{"formula": "zinc-blende MnTe", "xc": "r2SCAN+rVV10", "net magnetic moment per f.u. [μ_B]": 0.00}